{"formula": "VMnRuCo", "sg": "F-43m, #216", "xc": "TM", "net moment per formula unit [μB]": 4.87}
{"formula": "Ag2MnPbTe4", "sg": "I-42m, #121", "xc": "PBEsol", "remark": "another spin order may be lower", "net moment per formula unit [μB]": 3.46}
{"formula": "CaRu2SnO6", "sg": "R32, #155", "xc": "PBE", "remark": "another spin order may be lower", "net moment per formula unit [μB]": 2.43}
{"formula": "Mn2InGe", "sg": "P4/mmm, #123", "xc": "r²SCAN", "remark": "doubtful: it relaxed to a cell whose proportions differ from the given one's by over 8%; another spin order may be lower", "net moment per formula unit [μB]": 7.56}
{"formula": "Zr2TiB6", "sg": "P6/mmm", "xc": "r²SCAN", "net moment per formula unit [μB]": 0.00}
{"formula": "RbAlTiO4", "sg": "P-1, #2", "xc": "r2SCAN+rVV10", "net moment per formula unit [μB]": 0.00}
{"formula": "CaVSi2O6", "sg": "C2/c, #15", "xc": "r2SCAN+U", "net moment per formula unit [μB]": 0.00}
{"formula": "Cu2SiO3", "sg": "P1", "xc": "r²SCAN", "net moment per formula unit [μB]": 0.00}
{"formula": "VBiO3", "sg": "Pm-3m", "xc": "PBEsol", "remark": "not the ground state", "net moment per formula unit [μB]": 1.58}
{"formula": "Fe5Co3", "sg": "Cmmm", "xc": "LAK", "net moment per formula unit [μB]": 19.39}
{"formula": "Hf6N5", "sg": "C2/m, #12", "xc": "PBEsol", "net moment per formula unit [μB]": 0.00}
{"formula": "CaMgV2O6", "sg": "Cmcm, #63", "xc": "PBE+U", "net moment per formula unit [μB]": 0.00}